First-principles data

crystal  symmetry  functional  result
FMg2Sb5Sr5  Cmcm, orthorhombic  r2SCAN+rVV10  energy above hull 0.0 meV/atom; cohesive energy 3.64 eV/atom; states at Fermi level 0.04 per eV per atom; unenhanced Sommerfeld coefficient 1.3 mJ/(mol K²); density 4.73 g/cm³; formation energy with spin-orbit coupling -1.473 eV/atom
Ba2GaPd6Zn  C2/m, monoclinic  r2SCAN meta-GGA  energy above hull 67 meV/atom; cohesive energy 3.89 eV/atom; states at Fermi level 0.30 per eV per atom; unenhanced Sommerfeld coefficient 7.1 mJ/(mol K²); density 8.05 g/cm³
Au2Ba8In3  Cmmm, orthorhombic  r2SCAN meta-GGA  energy above hull 90 meV/atom; cohesive energy 2.79 eV/atom; states at Fermi level 0.95 per eV per atom; unenhanced Sommerfeld coefficient 29.1 mJ/(mol K²); density 5.64 g/cm³; formation energy with spin-orbit coupling -0.459 eV/atom
Ba4Bi3MgO12  Im-3m  r2SCAN meta-GGA  energy above hull 14 meV/atom; cohesive energy 4.66 eV/atom; states at Fermi level 0.08 per eV per atom; unenhanced Sommerfeld coefficient 4.0 mJ/(mol K²); density 7.53 g/cm³; formation energy with spin-orbit coupling -2.049 eV/atom
ordered Ca2In0.5Al0.5  C2/c, monoclinic  r2SCAN meta-GGA  energy above hull 62 meV/atom; cohesive energy 2.68 eV/atom; states at Fermi level 0.42 per eV per atom; unenhanced Sommerfeld coefficient 2.94 mJ/(mol K²); density 2.59 g/cm³
Al2Au4MgSr  R-3m, rhombohedral  r2SCAN meta-GGA  energy above hull 106 meV/atom; cohesive energy 3.62 eV/atom; states at Fermi level 0.31 per eV per atom; unenhanced Sommerfeld coefficient 5.84 mJ/(mol K²); density 9.85 g/cm³; formation energy with spin-orbit coupling -0.583 eV/atom
InOSc3  Pm-3m, cubic  r2SCAN meta-GGA  energy above hull 0.0 meV/atom; cohesive energy 5.08 eV/atom; states at Fermi level 0.65 per eV per atom; unenhanced Sommerfeld coefficient 7.65 mJ/(mol K²); density 5.06 g/cm³
C2SeZr4  R-3m, rhombohedral  r2SCAN meta-GGA  energy above hull 56 meV/atom; cohesive energy 6.84 eV/atom; states at Fermi level 0.33 per eV per atom; unenhanced Sommerfeld coefficient 5.46 mJ/(mol K²); density 6.54 g/cm³
As2CaNi5  Immm, orthorhombic  r2SCAN meta-GGA  energy above hull 69 meV/atom; cohesive energy 4.30 eV/atom; states at Fermi level 0.65 per eV per atom; unenhanced Sommerfeld coefficient 12.24 mJ/(mol K²); density 7.21 g/cm³
Cu6La6O17  P312, trigonal  r2SCAN meta-GGA  energy above hull 81 meV/atom; cohesive energy 5.52 eV/atom; states at Fermi level 0.14 per eV per atom; unenhanced Sommerfeld coefficient 9.9 mJ/(mol K²); density 6.10 g/cm³
MgPtZn  Imma, orthorhombic  r2SCAN meta-GGA  energy above hull 0.0 meV/atom; cohesive energy 3.64 eV/atom; states at Fermi level 0.29 per eV per atom; unenhanced Sommerfeld coefficient 2.07 mJ/(mol K²); density 9.81 g/cm³; formation energy with spin-orbit coupling -0.664 eV/atom
Sc2InTe4  Cmcm  r2SCAN+rVV10  energy above hull 85 meV/atom; cohesive energy 4.08 eV/atom; states at Fermi level 0.18 per eV per atom; unenhanced Sommerfeld coefficient 3.01 mJ/(mol K²); density 5.79 g/cm³; formation energy with spin-orbit coupling -1.064 eV/atom
In2Pt3Sn2  C2/m, monoclinic  r2SCAN meta-GGA  energy above hull 91 meV/atom; cohesive energy 4.57 eV/atom; states at Fermi level 0.34 per eV per atom; unenhanced Sommerfeld coefficient 5.53 mJ/(mol K²); density 12.03 g/cm³; formation energy with spin-orbit coupling -0.488 eV/atom
Fe3Sc2Si  P63/mmc, hexagonal  r2SCAN meta-GGA  energy above hull 0.0 meV/atom; cohesive energy 4.89 eV/atom; states at Fermi level 0.20 per eV per atom; unenhanced Sommerfeld coefficient 2.88 mJ/(mol K²); density 5.45 g/cm³
CoV10  C2/m, monoclinic  r2SCAN meta-GGA  energy above hull 8 meV/atom; cohesive energy 4.73 eV/atom; states at Fermi level 1.09 per eV per atom; unenhanced Sommerfeld coefficient 28.4 mJ/(mol K²); density 6.65 g/cm³
Pt7ZnBi2P2  I4/mmm  r2SCAN meta-GGA  energy above hull 0.0 meV/atom; cohesive energy 4.84 eV/atom; states at Fermi level 0.50 per eV per atom; unenhanced Sommerfeld coefficient 14.3 mJ/(mol K²); density 14.16 g/cm³; formation energy with spin-orbit coupling -0.401 eV/atom
vacancy-ordered double perovskite I6PdRb2  -  r2SCAN+rVV10  energy above hull 0.0 meV/atom; cohesive energy 2.53 eV/atom; states at Fermi level 0.16 per eV per atom; unenhanced Sommerfeld coefficient 3.51 mJ/(mol K²); density 5.00 g/cm³; formation energy with spin-orbit coupling -0.880 eV/atom
Ba3CuFe2O9  C2/m, monoclinic  r2SCAN+U  energy above hull 99 meV/atom; states at Fermi level 0.33 per eV per atom; unenhanced Sommerfeld coefficient 11.6 mJ/(mol K²); density 6.42 g/cm³
Co2TaTi3  P4/mmm, tetragonal  r2SCAN meta-GGA  energy above hull 27 meV/atom; cohesive energy 5.49 eV/atom; states at Fermi level 0.74 per eV per atom; unenhanced Sommerfeld coefficient 10.44 mJ/(mol K²); density 8.30 g/cm³; formation energy with spin-orbit coupling -0.250 eV/atom
La3Pt4Si4  Immm, orthorhombic  r2SCAN meta-GGA  energy above hull 21 meV/atom; cohesive energy 6.03 eV/atom; states at Fermi level 0.59 per eV per atom; unenhanced Sommerfeld coefficient 15.3 mJ/(mol K²); density 9.68 g/cm³; formation energy with spin-orbit coupling -1.189 eV/atom
Ir6Si4Y  P-6m2, hexagonal  r2SCAN meta-GGA  energy above hull 2 meV/atom; cohesive energy 6.87 eV/atom; states at Fermi level 0.27 per eV per atom; unenhanced Sommerfeld coefficient 7.0 mJ/(mol K²); density 13.95 g/cm³; formation energy with spin-orbit coupling -0.889 eV/atom
NdFe4B4  P42/n  r2SCAN meta-GGA  energy above hull 87 meV/atom; states at Fermi level 0.42 per eV per atom; unenhanced Sommerfeld coefficient 8.91 mJ/(mol K²); density 6.98 g/cm³; net moment without 4f moments 0.00 μB per formula unit
Li2CaGdF8  I-4  r2SCAN meta-GGA  energy above hull 73 meV/atom; cohesive energy 4.88 eV/atom; states at Fermi level 0.67 per eV per atom; unenhanced Sommerfeld coefficient 19.0 mJ/(mol K²); density 4.11 g/cm³
AlNb2Ta8  P-1, triclinic  r2SCAN meta-GGA  energy above hull 56 meV/atom; cohesive energy 7.33 eV/atom; states at Fermi level 1.08 per eV per atom; unenhanced Sommerfeld coefficient 28.2 mJ/(mol K²); density 14.06 g/cm³; formation energy with spin-orbit coupling -0.049 eV/atom